Computed values

- Li2Cu (Fmmm): r²SCAN calculated band gap 0.00 eV
- VTiSi (I4/mmm): PBEsol density of states within about 0.2 eV of the Fermi level 0.831 states/eV per atom, shear modulus (Hill average) 59.92 GPa, Young's modulus (Hill average) 159.9 GPa, elastic constant C11 197.8 GPa, elastic constant C12 153.3 GPa, elastic constant C13 107.5 GPa